Calculated properties

harmonic phonons (r²SCAN+U, with PBEsol+U's Born charges) run on SrNi4O8 in R-3m finished: lowest optical phonon at Γ (negative if imaginary) by r2SCAN+U = 93 cm⁻¹, highest phonon at Γ without the LO shift by r2SCAN+U = 653 cm⁻¹, lowest phonon among the waves that double the cell (negative if imaginary) by r2SCAN+U = 46 cm⁻¹, most imaginary phonon (negative, or 0 if there is none) by r2SCAN+U = 0 cm⁻¹, top of the phonon spectrum by r2SCAN+U = 672 cm⁻¹, mean phonon frequency by r2SCAN+U = 417 cm⁻¹